Computed values

When CuAl (space group Pm-3m) is calculated with DFT-PBE, the unit cell volume is 26.95 Å³ and the number of formula units Z is 1.